{"compound": "SrAuCuSi2", "space_group": "I-4m2, No. 119", "method": "TM", "conventional cell volume (10 atoms) [Å³]": 180.9}
{"compound": "KCd4As3", "space_group": "R-3m, No. 166", "method": "PBEsol", "cell volume V (hexagonal axes) [Å³]": 616.7, "number of atoms in the cell": 24, "volume per atom [Å³]": 25.69}
{"compound": "K2CaH3F", "space_group": "Immm, No. 71", "method": "r²SCAN", "unit cell volume (14 atoms) [Å³]": 270.7, "volume per atom [Å³]": 19.33}
{"compound": "InI3", "space_group": "P21/c", "method": "PET-OMAD-S+D3(BJ) (machine-learned potential)", "cell volume V (Z = 4) [Å³]": 596.6}
{"compound": "La3RuN5", "space_group": "I4/mcm, No. 140", "method": "r²SCAN+rVV10", "cell volume (Z = 4) [Å³]": 548.3}
{"compound": "GaBNSb", "space_group": "P3m1, No. 156", "method": "PBE+D4", "cell volume [Å³]": 60.68, "number of atoms in the cell": 4}
{"compound": "C14H14N4O4", "space_group": "P-1", "method": "rVV10", "volume of the unit cell (36 atoms) [Å³]": 331.8}
{"compound": "Sc6Sb4SeS", "space_group": "C2, No. 5", "method": "r²SCAN", "unit cell volume [Å³]": 561.7, "number of formula units Z": 2, "volume per atom [Å³]": 23.40}
{"compound": "EuOs2P2", "space_group": "I4/mmm", "method": "r²SCAN", "cell volume [Å³]": 176.5, "number of atoms in the cell": 10, "volume per atom [Å³]": 17.65}
{"compound": "Mg2Lu3In", "space_group": "P-3m1, No. 164", "method": "MS-PBEl", "cell volume (Z = 1) [Å³]": 150.6}
{"compound": "Au2CdO4", "space_group": "I41/a, No. 88", "method": "HSE06", "unit-cell volume (28 atoms) [Å³]": 358.4}
{"compound": "BaMgAs", "space_group": "I4/mmm", "method": "PBE", "cell volume V (12 atoms) [Å³]": 390.6}
{"compound": "CsBr2F", "space_group": "P4/mmm, No. 123", "method": "PBEsol", "unit cell volume (Z = 1) [Å³]": 130.2, "volume per atom [Å³]": 32.55}
{"compound": "RePtB2", "space_group": "R-3m, No. 166", "method": "PBE", "cell volume V (hexagonal axes, Z = 6) [Å³]": 266.9}
{"compound": "TaNb5Ru6", "space_group": "Immm, No. 71", "method": "MACE-MPA-0 (machine-learned potential)", "volume of the unit cell [Å³]": 387.6, "number of formula units Z": 2}
{"compound": "HfTaN", "space_group": "P3m1, No. 156", "method": "MS2", "unit cell volume (Z = 1) [Å³]": 42.32}
{"compound": "Ag3AuSe2", "space_group": "R32, No. 155", "method": "LDA", "unit-cell volume (hexagonal axes, 18 atoms) [Å³]": 375.9}
{"compound": "Bi2Po3", "space_group": "P-3m1, No. 164", "method": "r²SCAN+D4", "cell volume [Å³]": 189.5, "number of formula units Z": 1}
{"compound": "Ag2ZnGeSe4", "space_group": "C2", "method": "PET-MAD-S 1.6 (machine-learned potential)", "unit cell volume (16 atoms) [Å³]": 397.1}
{"compound": "Ag6Si", "space_group": "R-3m", "method": "HSE06", "volume of the conventional unit cell (hexagonal axes, Z = 3) [Å³]": 362.9}
{"compound": "Hg3Al2S6", "space_group": "R3, No. 146", "method": "PBEsol", "unit cell volume (hexagonal axes, 33 atoms) [Å³]": 791.1, "volume per atom [Å³]": 23.97}
{"compound": "PdFe", "space_group": "R-3m, No. 166", "method": "PBEsol", "volume of the unit cell (hexagonal axes, Z = 3) [Å³]": 80.02}
{"compound": "SrSb2SeF", "space_group": "C2/m, No. 12", "method": "r²SCAN+rVV10", "cell volume (Z = 4) [Å³]": 506.4}
{"compound": "MgTlAs", "space_group": "R-3m, No. 166", "method": "r²SCAN+rVV10", "unit cell volume (hexagonal axes) [Å³]": 473.9, "number of formula units Z": 6}